{"compound": "AgZn₂InS₄", "space_group": "I4̄2m", "method": "DFT (r2SCAN)", "electron density of states mass [m_e]": 0.18, "effective density of conduction states at 300 K [per cm³]": 1.9e+18, "distance to the next conduction band [eV]": 1.98, "hole mass [m_e]": 0.85, "hole density of states mass [m_e]": 1.9, "effective density of valence states at 300 K [per cm³]": 6.7e+19}
{"compound": "Rb₄LiAg₃F₁₂", "space_group": "Im3̄m", "method": "DFT (r2SCAN)", "electron density of states mass [m_e]": 2.3, "effective density of conduction states at 300 K [per cm³]": 8.7e+19, "distance to the next conduction band of its spin [eV]": 0.00, "hole mass [m_e]": 1.3, "hole density of states mass [m_e]": 1.4, "effective density of valence states at 300 K [per cm³]": 4.3e+19}
{"compound": "Ga2SiO4F2", "space_group": "Pnma", "method": "DFT (r2SCAN)", "electron density of states mass [m_e]": 0.41, "effective density of conduction states at 300 K [per cm³]": 6.5e+18, "distance to the next conduction band [eV]": 1.93, "hole mass [m_e]": 3.0, "hole density of states mass [m_e]": 3.4, "effective density of valence states at 300 K [per cm³]": 1.6e+20}
{"compound": "SrMgGe₂O₆", "space_group": "C2/c", "method": "DFT (r2SCAN)", "electron density of states mass [m_e]": 0.42, "effective density of conduction states at 300 K [per cm³]": 6.9e+18, "distance to the next conduction band [eV]": 1.61, "hole mass [m_e]": 3.5, "hole density of states mass [m_e]": 3.5, "effective density of valence states at 300 K [per cm³]": 1.6e+20}
{"compound": "C₃₆H₃₀I₂P₂Pd", "space_group": "P1̄", "method": "r²SCAN+rVV10", "electron density of states mass [m_e]": 5.1, "effective density of conduction states at 300 K [per cm³]": 2.9e+20, "distance to the next conduction band [eV]": 0.91, "hole density of states mass [m_e]": 13, "effective density of valence states at 300 K [per cm³]": 1.2e+21, "distance to the next valence band [eV]": 0.01}
{"compound": "RhBr2Cl", "space_group": "Fddd", "method": "r²SCAN+rVV10", "electron density of states mass [m_e]": 8.2, "effective density of conduction states at 300 K [per cm³]": 5.9e+20, "distance to the next conduction band [eV]": 0.00, "hole mass [m_e]": 4.3, "hole density of states mass [m_e]": 6.5, "effective density of valence states at 300 K [per cm³]": 4.2e+20}
{"compound": "AcSiBO₅", "space_group": "P3₁21", "method": "DFT (r2SCAN)", "electron density of states mass [m_e]": 0.44, "effective density of conduction states at 300 K [per cm³]": 7.2e+18, "distance to the next conduction band [eV]": 1.06, "hole mass [m_e]": 1.7, "hole density of states mass [m_e]": 2.9, "effective density of valence states at 300 K [per cm³]": 1.2e+20}
{"compound": "AgAu₃S₂", "space_group": "R3̄m", "method": "r²SCAN+rVV10", "electron density of states mass [m_e]": 1.2, "effective density of conduction states at 300 K [per cm³]": 3.2e+19, "distance to the next conduction band [eV]": 0.00, "hole mass [m_e]": 0.98, "hole density of states mass [m_e]": 2.3, "effective density of valence states at 300 K [per cm³]": 8.5e+19}
{"compound": "C8H20N2O10", "space_group": "P21/c", "method": "r²SCAN+rVV10", "electron density of states mass [m_e]": 23, "effective density of conduction states at 300 K [per cm³]": 2.7e+21, "distance to the next conduction band [eV]": 0.00, "hole mass [m_e]": 19, "hole density of states mass [m_e]": 15, "effective density of valence states at 300 K [per cm³]": 1.5e+21}
{"compound": "SrCa₂SbO₆", "space_group": "P1", "method": "DFT (r2SCAN)", "electron density of states mass [m_e]": 18, "effective density of conduction states at 300 K [per cm³]": 1.9e+21, "distance to the next conduction band of its spin [eV]": 3.37, "hole mass [m_e]": 9.7, "hole density of states mass [m_e]": 16, "effective density of valence states at 300 K [per cm³]": 1.7e+21}
{"compound": "ZnAl₂SiO₆", "space_group": "C2/c", "method": "DFT (r2SCAN)", "electron density of states mass [m_e]": 0.53, "effective density of conduction states at 300 K [per cm³]": 9.7e+18, "distance to the next conduction band [eV]": 2.24, "hole mass [m_e]": 3.4, "hole density of states mass [m_e]": 7.6, "effective density of valence states at 300 K [per cm³]": 5.3e+20}
{"compound": "Ca₂MgO₂Br₂", "space_group": "I4/mmm", "method": "r²SCAN+rVV10", "electron density of states mass [m_e]": 0.82, "effective density of conduction states at 300 K [per cm³]": 1.9e+19, "distance to the next conduction band [eV]": 0.29, "hole mass [m_e]": 1.6, "hole density of states mass [m_e]": 3.1, "effective density of valence states at 300 K [per cm³]": 1.3e+20}